Simulation summary

Calculations on p-type carriers in BaIn₄Ir (Pmma, #51) with HSE06+SOC yield a Seebeck coefficient at 300 K (doping 1e+18 per cm³) of 5 μV/K, a Seebeck coefficient at 300 K (doping 1e+19 per cm³) of 5 μV/K, a Seebeck coefficient at 300 K (doping 1e+20 per cm³) of 5 μV/K and a Seebeck coefficient at 300 K (doping 1e+21 per cm³) of 7 μV/K.

Calculations on p-type carriers in As₃CuO₈ (C2/m, #12) with r2SCAN+SOC (remark: The undoped crystal's own electrons and holes change the coefficient by 10 μV/K or more up to 10²⁰ per cm³ at 300 K, up to 10²¹ at 600 K and up to 10²¹ at 900 K, and the second set's often at heavier doping and lower temperature too. Those values, of which some even have their sign reversed, hang on the gap, and on giving electrons and holes the same relaxation time. r2SCAN usually makes a gap too narrow. HSE06 gives these bands a gap of 0.96 eV; The holes are so heavy that they may hop rather than move in bands, which the calculation assumes) yield a Seebeck coefficient at 300 K (doping 1e+18 per cm³) of -175 μV/K, a Seebeck coefficient at 300 K (doping 1e+19 per cm³) of -148 μV/K, a Seebeck coefficient at 300 K (doping 1e+20 per cm³) of 216 μV/K and a Seebeck coefficient at 300 K (doping 1e+21 per cm³) of 187 μV/K.